{"formula": "orthorhombic Tm3InS6", "sg": "Pnnm, orthorhombic", "xc": "DFT-r2SCAN", "mean atoms-in-molecules (AIM) charge on Tm [e]": 1.98, "mean atoms-in-molecules (AIM) charge on In [e]": 1.44, "mean atoms-in-molecules (AIM) charge on S [e]": -1.23}
{"formula": "monoclinic AgCdAlTe3", "sg": "Cm, monoclinic", "case": "vacancy on the Ag sublattice (VAg)", "xc": "r2SCAN+rVV10 with HSE06 band edges", "transition level ε(0/-1) measured from the VBM [eV]": 0.08, "transition level ε(0/-1) measured down from the CBM [eV]": 1.24}
{"formula": "rhombohedral La2NiGeO6", "sg": "R-3, rhombohedral", "xc": "r2SCAN+U", "E_form [eV/atom]": -2.82}
{"formula": "orthorhombic SrCa3Ge2", "sg": "Pmc21, orthorhombic", "case": "native Ca interstitial (Ca_i), in the growth limit that most favours this defect", "xc": "r2SCAN with HSE06 band edges", "remark": "further charges may be stable", "formation energy at the VBM for charge state +2 [eV]": 1.19, "formation energy at the VBM for charge state +1 [eV]": 1.98, "formation energy at the VBM for charge state 0 [eV]": 2.79}
{"formula": "LaTlSeTe", "sg": "R3m", "xc": "TPSS", "directionally averaged hole effective mass (harmonic mean) [m_0]": 0.317}
{"formula": "orthorhombic Sr2ZnHfS5", "sg": "Cmc21, orthorhombic", "xc": "DFT-r2SCAN", "K/μ": 1.72, "speed of longitudinal sound waves [km/s]": 4.44, "shear wave velocity [km/s]": 2.54, "vm [km/s]": 2.82, "Debye temperature [K]": 296, "amorphous limit of the lattice thermal conductivity [W m⁻¹ K⁻¹]": 0.66}
{"formula": "orthorhombic LaW2B6", "sg": "Immm, orthorhombic", "xc": "DFT-r2SCAN", "nearest-neighbour B–B distance [angstrom]": 1.76, "shortest W–B distance [angstrom]": 2.27, "shortest La–B distance [angstrom]": 2.86}
{"formula": "monoclinic Cu2HgSiTe2Se2", "sg": "C2, monoclinic", "xc": "HSE06+SOC", "intrinsic conductivity normalised by the scattering time τ along the axis of highest σ at 600 K [×10¹⁸ per Ω m s]": 0.0017, "intrinsic conductivity normalised by the scattering time τ along the axis of highest σ at 900 K [×10¹⁸ per Ω m s]": 0.042, "electrical conductivity divided by relaxation time (undoped, second-best conducting axis, 600 K) [×10¹⁸ per Ω m s]": 0.0015, "electrical conductivity divided by relaxation time (undoped, second-best conducting axis, 900 K) [×10¹⁸ per Ω m s]": 0.040, "undoped electrical conductivity over relaxation time along the third principal axis at 600 K [×10¹⁸ per Ω m s]": 0.0011, "undoped electrical conductivity over relaxation time along the third principal axis at 900 K [×10¹⁸ per Ω m s]": 0.028}
{"formula": "NaPr2OsO6", "sg": "P21/c", "case": "at 300 K", "xc": "DFT-r2SCAN", "cubic-to-harmonic force ratio in percent at classical thermal displacements": 16, "percent 4-phonon contribution to τ⁻¹ of heat-carrying phonons": 6, "wave-like tunneling share of κL in percent": 8}
{"formula": "tetragonal VMnNi6", "sg": "P4/mmm, tetragonal", "xc": "DFT-r2SCAN", "G-modulus [GPa]": 104, "modulus of elasticity in tension [GPa]": 267, "lateral contraction ratio ν": 0.29, "mass per unit volume [g/cm3]": 8.63, "bulk modulus of elasticity [GPa]": 208, "elastic anisotropy index Aᵁ": 0.79}
{"formula": "hexagonal Ba5SrCa5", "sg": "P-6m2, hexagonal", "xc": "DFT-r2SCAN", "d ln μ/d ln V of the magnetic moment μ": -0.04, "bulk modulus of elasticity [GPa]": 10.9}
{"formula": "monoclinic Cd2C3", "sg": "C2/m, monoclinic", "xc": "DFT-PBEsol", "remark": "without LO-TO splitting", "highest optical phonon frequency at Γ [cm⁻¹]": 1717}